DFT results

Formula & Symmetry & Theory & Remark & Result \\
\hline
gamma titanium monoaluminide & - & WC & - & volume of the unit cell (2 atoms) 31.87 Å³ \\
Tl$_{5}$Sn$_{3}$ & P4/mmm, #123 & optB88-vdW & - & conventional cell volume 248.6 Å³; number of formula units Z 1 \\
TaNbO5 & Cm & OFR2 & doubtful: it relaxed to a cell whose proportions differ from the given one's by over 8% & unit cell volume 241.2 Å³; number of formula units Z 2 \\
HfTiWPd & P4mm & SOGGA11 & - & cell volume V 69.96 Å³; number of formula units Z 1 \\
Co$_{2}$FeAl & Cmmm, #65 & PBEsol & - & cell volume (16 atoms) 178.5 Å³ \\
Mg$_{2}$CdZnSe$_{4}$ & P-4m2, #115 & TM & - & unit cell volume 205.4 Å³; number of atoms in the cell 8 \\
CuNiMnO$_{4}$ & Cmcm, #63 & PBE+U & - & unit cell volume 308.0 Å³; number of formula units Z 4 \\
germanium oxide (GeO$_{2}$) & Pna2$_{1}$, #33 & HSE06 & - & unit cell volume 194.1 Å³; number of atoms in the cell 12 \\
HgZnS$_{2}$ & P3m1, #156 & LDA & - & cell volume V (20 atoms) 431.7 Å³ \\
CrRh$_{4}$ & I4/m, #87 & r2SCAN & - & unit cell volume (Z = 2) 136.4 Å³; volume per atom 13.64 Å³ \\
NiCuSn6 & R-3 & PBEsol & - & volume of the conventional unit cell (hexagonal axes) 539.2 Å³; number of atoms in the cell 24 \\
CePt2In6Pb & I4/mmm & r2SCAN+rVV10 & - & volume of the unit cell (20 atoms) 469.4 Å³ \\